Computed values

Q: What does r²SCAN give for LiRh(SO4)2 (space group C2/m, monoclinic)?
A: The average net Bader charge per Li atom is 0.93 e, the average net Bader charge per Rh atom is 1.55 e, the average net Bader charge per S atom is 4.06 e and the average net Bader charge per O atom is -1.33 e.